First-principles data

| compound | space group | case | method | remark | result | observed |
|---|---|---|---|---|---|---|
| NaCl | - | under 2 GPa pressure | GGA-PBE | - | effective mass of electrons 0.40 m₀ | - |
| monoclinic InZn<sub>2</sub>AgS<sub>4</sub> | Pc | - | r²SCAN | - | heat of formation -0.8 eV atom⁻¹ | - |
| tetragonal SnAl<sub>3</sub>Ba | I4mm | - | GGA-PBEsol | - | total magnetic moment per atom 0.0 μB per atom | - |
| tetragonal InRh<sub>2</sub>Y<sub>2</sub> | P4/mbm | - | r²SCAN | - | D<sub>calc</sub> 7.85 g cm⁻³; cohesive energy 5.11 eV atom⁻¹; DOS(E<sub>F</sub>) 0.54 per eV per atom | - |
| triclinic ordered Na<sub>0.5</sub>Li<sub>0.5</sub>HSO<sub>4</sub> | P1 | - | r²SCAN+rVV10 | - | D<sub>calc</sub> 2.33 g cm⁻³; energy relative to competing phases 20 meV/atom; cohesive energy 4.24 eV atom⁻¹ | - |
| orthorhombic SnSe | Pnma | - | r²SCAN+rVV10 | - | heat of formation -0.5 eV atom⁻¹ | formation enthalpy = -91 kJ/mol |
| trigonal TaSiC<sub>2</sub> | P3m1 | P3m1 ordering, 25% unlike pairs | GGA-PBE | - | average DOS within approximately ±0.4 eV of the Fermi level 0.311 states/eV per atom | - |
| Sm2AlGe2 | Immm | - | r²SCAN | 4f moments left out | total magnetic moment per atom 0.0 μB per atom | - |